Simulation summary

With r²SCAN, we obtain for Rb(O2)2 (space group Cmce) a calculated band gap of the insulating spin channel of 5.76 eV.